Calculations on Cs₂F₄KTl (Cm, monoclinic) with r2SCAN meta-GGA yield a ρ of 4.925 g cm⁻³, an avg. NN distance rNN of 2.597 Å, a lattice parameter along the a axis of 8.147 Å, a unit-cell parameter b of 8.215 Å, a length of lattice vector c of 5.897 Å and a β (conventional cell) of 90.37 degrees.
With r2SCAN meta-GGA, we obtain for HfNi₁₅Si₄ (P4/mmm, tetragonal) an unscreened free-electron (Drude) plasma energy of 1.82 eV, a minimum principal-axis bare plasma energy ħω_p,min of 1.29 eV, a lowest plasmon energy of 19.29 eV, a quasi-static Q_LSPR (−ε1/ε2) at 633 nm of 0.31, a solar absorptance αs (opaque) of 37 % and a visible transmittance T_vis at a film thickness of 10 nm of 18 %.
Calculations on I-42d ZnSnP2(100) on F-43m CuBr(100), fit 2 with r2SCAN+rVV10 with HSE06 band edges (remark: not checked against measurements) yield a valence band step from CuBr to ZnSnP₂ of 0.69 eV and a conduction band step from CuBr to ZnSnP₂ of 0.22 eV.
Calculations on Sc2Ru2Si2C (C2/m) with r2SCAN meta-GGA yield a per-atom electron population of the occupied Sc(3d) states of 1.8, an EF-referenced center of mass of the occupied Sc 3d partial DOS of -2.29 eV, a per-atom electron population of the occupied Ru(4d) states of 7.3, an EF-referenced center of mass of the occupied Ru 4d partial DOS of -3.45 eV, a per-atom electron population of the occupied Si(3p) states of 2.9 and an EF-referenced center of mass of the occupied Si 3p partial DOS of -3.74 eV.
With r2SCAN+rVV10, we obtain for a Cd₄Se₃Te(010) slab (Pmm2, orthorhombic) (outermost layer CdSe, subsurface CdSe and CdSe, from the bulk band edges) a CBM depth below vacuum of 4.85 eV.
Calculations on B₂IrLa₂N₂Rh (P4̄m2, tetragonal) with r2SCAN meta-GGA yield an avg. Im ε_inter for λ from 800 to 2500 nm of 5.7.
Calculations on Cu₂O₂Pb (I4₁/amd, tetragonal) with DFT (PBEsol) (remark: doubtful) yield an average high-frequency dielectric constant of 10.01 and a directionally averaged long-wavelength refractive index of 3.164.
With PET-MAD-S 1.6 (machine-learned potential), we obtain for a neutral missing Se atom (site 7 of 9) in Pt₅SSe₉ (P3m1, trigonal) (45-atom cell, μi = μi(pure element)) (remark: doubtful: it includes the strain energy of another functional's geometry) a defect formation enthalpy ΔHf of 2.00 eV.
Calculations on a substitutional N impurity at the O site in tricalcium aluminate (I4/mmm, tetragonal) (4e site (0, 0, 0.3)) with r2SCAN with HSE06 band edges yield a zero-phonon transition energy for electron capture by the q = 0 defect of 2.80 eV, a reorganization energy for electron capture by the q = 0 defect of 1.19 eV, an average vibrational quantum for electron capture by a centre of charge 0 of 58 meV, a lower limit of the Huang-Rhys parameter for electron capture at q = 0 of 20.6 and a PL peak position for radiative electron capture by the 0 charge state of 1.61 eV.
With r2SCAN+U, we obtain for Ni4Ta2O9 (P-3c1) an rms vibrational amplitude of nickel in the c direction at 298 K of 0.070 Å, a root mean square atomic displacement (Ni, ⊥ c, 298 K) of 0.066 Å, an rms vibrational amplitude of tantalum in the c direction at 298 K of 0.053 Å, a root mean square atomic displacement (Ta, ⊥ c, 298 K) of 0.062 Å, an rms vibrational amplitude of oxygen in the c direction at 298 K of 0.076 Å and a root mean square atomic displacement (O, ⊥ c, 298 K) of 0.071 Å.
With r2SCAN shifted to the HSE06 gap+SOC, we obtain for MgCd2ZnTe4 (I-4) a computed absorption onset relative to the band gap of 0.00 eV, an energy at which direct absorption first reaches 10 per micrometre of 2.90 eV, a direct contribution to the absorption coefficient at 589 nm of 0.74 per μm and a η_max of an ideal 0.5 μm thick solar cell (direct transitions only) of 20.2 %.
With r2SCAN+U, we obtain for NaNiFeF6 (P-31c) a nearest-neighbour bond length d(Fe–F) of 1.95 Å, a nearest-neighbour bond length d(Ni–F) of 2.01 Å and a nearest-neighbour bond length d(Na–F) of 2.32 Å.